Sc2InAl2 (Cmmm) / r²SCAN / cell volume V 198.6 Å³ / number of formula units Z 2
Mn₂N (P6₃/mmc, No. 194) / r²SCAN / unit cell volume (6 atoms) 51.53 Å³
Ac₂NiReO₆ (P2₁/c, No. 14) / r²SCAN+U / unit-cell volume (Z = 2) 259.6 Å³
MoW₈ (I4/mmm, No. 139) / GFN1-xTB (tight binding) / unit-cell volume 309.6 Å³ / number of atoms in the cell 18 / volume per atom 17.20 Å³
spinel MgRh₂O₄ / LDA / unit cell volume (Z = 8) 604.9 Å³
zinc-blende MgSe (F4̄3m, No. 216) / PET-OMat-S (machine-learned potential) / unit cell volume (8 atoms) 215.9 Å³
LiCu₃TiS₄ (P4̄3m, No. 215) / PBE0 / volume of the unit cell (Z = 1) 167.9 Å³
shandite-type Co₃Sn₂S₂ / r²SCAN / unit cell volume (hexagonal axes, Z = 3) 324.0 Å³
Sc2AuAl (P4/mmm) / r²SCAN / volume of the conventional unit cell (Z = 1) 78.20 Å³
Sc₄TiN₄ (I4/m, No. 87) / r²SCAN / volume of the unit cell 221.4 Å³ / number of formula units Z 2
LiCuF₂ (R3̄m, No. 166) / r²SCAN / unit-cell volume (hexagonal axes, 12 atoms) 124.3 Å³
CrFeP (P-62m) / r²SCAN / unit-cell volume (Z = 3) 103.9 Å³